Task: estimate the CHGNet 0.3.0 (machine-learned potential) result for wurtzite MgTe in P63mc.
Answer: unit cell volume (4 atoms) 137.9 Å³ and volume per atom 34.48 Å³

Task: estimate the DFT-r2SCAN result for Ce2CoIr3B4C2 in C222.
Answer: volume of the unit cell (Z = 2) 295.2 Å³

Task: estimate the DFT-r2SCAN result for Ni2Cu3 in R-3m.
Answer: cell volume (hexagonal axes) 164.6 Å³, number of formula units Z 3 and volume per atom 10.97 Å³

Task: estimate the rMS-RPBEl result for TiPt6Pd in P4/mmm.
Answer: conventional cell volume (8 atoms) 118.8 Å³

Task: estimate the PET-MAD-S 1.6 (machine-learned potential) result for NaNbO2 in P6_3/mmc.
Answer: volume of the unit cell (Z = 2) 89.29 Å³

Task: estimate the r²SCAN+rVV10 result for BaLaAs2Se6 in P2_1/c.
Answer: unit-cell volume 1092 Å³, number of atoms in the cell 40 and volume per atom 27.30 Å³

Task: estimate the r²SCAN+rVV10 result for Sr2AgBiSe4 in Cmmm.
Answer: volume of the unit cell 442.9 Å³, number of atoms in the cell 16 and volume per atom 27.68 Å³

Task: estimate the PET-OMat-S (machine-learned potential) result for Hf3Ni2Si2Ge2 in Cm.
Answer: unit cell volume (Z = 2) 282.9 Å³

Task: estimate the DFT-PBEsol result for TiNbCo4 in Pmma.
Answer: cell volume 143.8 Å³ and number of formula units Z 2

Q: What does DFT-PBE give for Ta2SiGe in Pmmm?
A: The unit cell volume is 65.80 Å³ and the number of formula units Z is 1.

Q: What does DFT-HSE06 give for Pb2Sn2TeSSe2 in Pm?
A: The unit cell volume is 238.6 Å³, the number of formula units Z is 1 and the volume per atom is 29.83 Å³.

Task: estimate the PET-OMat-S (machine-learned potential) result for Ta4Pt5Zn in P4/mmm.
Answer: unit cell volume 160.8 Å³ and number of formula units Z 1

Q: What does DFT-PBEsol give for ordered CaSe0.5Te0.5 in P4/mmm?
A: The unit-cell volume is 113.3 Å³ and the number of atoms in the cell is 4.

Q: What does rVV10 give for MgScAlTe4 in I-4?
A: The cell volume is 488.8 Å³ and the number of atoms in the cell is 14.

Task: estimate the r²SCAN+U+rVV10 result for RbNiCoCl6 in P312.
Answer: unit-cell volume 232.0 Å³ and number of formula units Z 1

Q: What does SCAN+rVV10 give for La2LuAlO6 in I4/m?
A: The cell volume V is 250.7 Å³, the number of atoms in the cell is 20 and the volume per atom is 12.54 Å³.